DFT results

DFT-r2SCAN run on Pd2Cu2Sb in No. 166 finished: resistivity × MFP, worst axis = 12.9 ×10⁻¹⁶ Ω m²